{"compound": "Na4CuAgAs2", "space_group": "C2/m", "method": "r2SCAN meta-GGA", "distance to the next valence band [eV]": 0.14}